| Crystal | Symmetry | Theory | Remark | Result |
|---|---|---|---|---|
| Ni₂SrP₄ | Fddd, no. 70 | r²SCAN | - | elastic constant (C11) 196 GPa; elastic constant (C12) 64.8 GPa; elastic constant (C13) 64.4 GPa; elastic constant (C22) 184 GPa; elastic constant (C23) 77.1 GPa; elastic constant (C33) 202 GPa |
| Mn₃B | Cmcm, no. 63 | r²SCAN | - | elastic constant (C44) 122 GPa; elastic constant (C55) 168 GPa; elastic constant (C66) 143 GPa |
| PdLaSi | P6₃/mmc, no. 194 | r²SCAN | - | elastic constant (C11) 158 GPa; elastic constant (C12) 98.6 GPa; elastic constant (C13) 61.6 GPa; elastic constant (C33) 125 GPa; elastic constant (C44) 30.7 GPa |
| C₉H₁₂INO₃ | P2₁, no. 4 | r²SCAN+rVV10 | - | elastic constant (C46) 4.3 GPa |
| Zr₆C₃ON₂ | C2/m, no. 12 | r²SCAN | - | elastic constant (C46) -3.4 GPa |
| Ag6SeS2 | C2/m | r²SCAN | elastically unstable | elastic constant (C46) 3.8 GPa |
| Fe₆OF₁₁ | Amm2, no. 38 | r²SCAN+U | - | elastic constant (C44) 15.7 GPa; elastic constant (C55) 22.3 GPa; elastic constant (C66) 40.7 GPa |
| IrLu₃O₇ | P2₁/m, no. 11 | r²SCAN | - | elastic constant (C44) 86.8 GPa; elastic constant (C55) 77.8 GPa; elastic constant (C66) 101 GPa; elastic constant (C15) -6.5 GPa; elastic constant (C25) -22.8 GPa; elastic constant (C35) -26.0 GPa |
| LaAs₃ | C2/m, no. 12 | r²SCAN | - | elastic constant (C46) -6.9 GPa |
| AlMg₃Y₄ | R3̄m, no. 166 | r²SCAN | - | elastic constant (C11) 106 GPa; elastic constant (C12) 27.9 GPa; elastic constant (C13) 14.0 GPa; elastic constant (C33) 123 GPa; elastic constant (C44) 28.7 GPa; elastic constant (C14) -17.5 GPa |
| ordered Hf₀.₅Ti₀.₅O₂ | P1, no. 1 | r²SCAN | - | elastic constant (C24) -9.2 GPa; elastic constant (C25) -33.5 GPa; elastic constant (C26) 3.0 GPa; elastic constant (C34) -5.0 GPa; elastic constant (C35) -8.8 GPa; elastic constant (C36) 1.0 GPa |
| C6H2KN3O7 | P21/m | r²SCAN+rVV10 | - | elastic constant (C46) -1.3 GPa |
| In₃AgSr₃ | C2/m, no. 12 | r²SCAN | - | elastic constant (C44) 23.8 GPa; elastic constant (C55) 19.5 GPa; elastic constant (C66) 10.6 GPa; elastic constant (C15) -2.8 GPa; elastic constant (C25) 4.1 GPa; elastic constant (C35) -3.8 GPa |
| Sr2Mn(PO4)(P2O7) | P21/c | r²SCAN+U | - | elastic constant (C44) 32.4 GPa; elastic constant (C55) 39.0 GPa; elastic constant (C66) 38.6 GPa; elastic constant (C15) 1.4 GPa; elastic constant (C25) 7.0 GPa; elastic constant (C35) 15.4 GPa |
| Ti₁₁O₁₈ | P1, no. 1 | r²SCAN+U | - | elastic constant (C45) 1.2 GPa; elastic constant (C46) -1.2 GPa; elastic constant (C56) -2.2 GPa |
| Ir₄La₈Ca | C2/m, no. 12 | r²SCAN | - | elastic constant (C46) 2.4 GPa |